First-principles data

Na2Pb2OsO6 [C2/m]
functional: r²SCAN
Os-site μ_spin magnitude (incl. SOC): 0.89 Bohr magnetons
total spin mag. moment incl. SO coupling: 1.88 μB per formula unit

HgMnCl4 [R-3m]
functional: r²SCAN+U+rVV10
Mn-site μ_spin magnitude (incl. SOC): 4.53 Bohr magnetons
total spin mag. moment incl. SO coupling: 5.00 μB per formula unit

RbPaPuO6 [Imma]
functional: r²SCAN
Pu-site μ_spin magnitude (incl. SOC): 1.88 Bohr magnetons

CrIr3 [Pm-3m]
functional: r²SCAN
Cr-site μ_spin magnitude (incl. SOC): 2.35 Bohr magnetons
Ir-site μ_spin magnitude (incl. SOC): 0.31 Bohr magnetons
total spin mag. moment incl. SO coupling: 1.43 μB per formula unit

NpIr2P2 [P4/nmm]
functional: r²SCAN
Np-site μ_spin magnitude (incl. SOC): 3.34 Bohr magnetons

NaTlUSe3 [P21/m]
functional: r²SCAN+rVV10
U-site μ_spin magnitude (incl. SOC): 1.84 Bohr magnetons
total spin mag. moment incl. SO coupling: 1.89 μB per formula unit

MnW2Se2S4 [Pc]
functional: r²SCAN+rVV10
Mn-site μ_spin magnitude (incl. SOC): 2.75 Bohr magnetons

Sr2BiPuO6 [C2/m]
functional: r²SCAN+U
Pu-site μ_spin magnitude (incl. SOC): 2.65 Bohr magnetons